Computed values

crystal; symmetry; method; result
MgPt5As; P4/mmm; r²SCAN; volume of the unit cell (7 atoms) 111.1 Å³
LaMnCoSi2; P4/nmm; r²SCAN; "cell volume 173.4 Å³; number of atoms in the cell 10; volume per atom 17.34 Å³"